Ni7Pt5 in P2; r2SCAN; total magnetic moment 7.39 μB per formula unit
MnFeNi2 in I-4m2; PBEsol (remark: not the ground state); total magnetic moment 7.22 μB per formula unit